When tetragonal Al4Ni3Ru2W (P4mm) is calculated with PET-OMat-S (machine-learned potential), the cell volume is 129.7 Å³ and the number of atoms in the cell is 10.